Calculated properties

[r2SCAN+DMFT at 600 K] InRu₂O₆ (space group P4₂/mnm), double counting: following, bands: r2scan, kelvin: 600: magnetic ions' share of the states at the poorer edge of the gap by DMFT, taken as 0 if there is no gap or a wide band sets it = 0.00 %